Calculated properties

Tl2Pb2Ge2O7 (space group #164) by r²SCAN => in-plane (ab) electron effective mass 0.45 m0, effective mass of electrons along the crystallographic c axis 0.60 m0
NH4CdPO4·H2O (space group #62) by r2SCAN+rVV10 => electron effective mass along b 0.47 m0, effective mass of electrons along the crystallographic c axis 0.49 m0, effective electron mass in the a direction 0.56 m0